* intermetallic Pt2InBi2 in P21/m: r2SCAN meta-GGA states at the Fermi level 0.36 per eV per atom
* BaSn4(PO4)6 in R-3: r2SCAN meta-GGA energy of formation -2.3 eV/atom
* R3m Sb2TeSe2(0001) on F-43m ZnTe(110): r2SCAN+rVV10 with HSE06 band edges conduction offset (film less substrate) -1.10 eV
* Ag4FeF8 (silver iron fluoride) in C2/m: r2SCAN+U shear modulus 9.3 GPa, Young's modulus 25.8 GPa, Poisson ratio 0.38, density 4.95 g/cm³, hydrostatic bulk modulus 30.5 GPa